Calculated properties

When Bi2SbSe3 (space group P-3m1) is calculated with r2SCAN+rVV10, the √⟨u²⟩ per Cartesian component for Bi at 298 K is 0.114 angstrom, the √⟨u²⟩ per Cartesian component for Sb at 298 K is 0.134 angstrom and the √⟨u²⟩ per Cartesian component for Se at 298 K is 0.106 angstrom.

We ran DFT (r2SCAN) on monoclinic Ba5SrO6 (space group C2/m, no. 12) and found that its √⟨u²⟩ per Cartesian component for Ba at 298 K is 0.096 angstrom, its √⟨u²⟩ per Cartesian component for Sr at 298 K is 0.092 angstrom and its √⟨u²⟩ per Cartesian component for O at 298 K is 0.113 angstrom.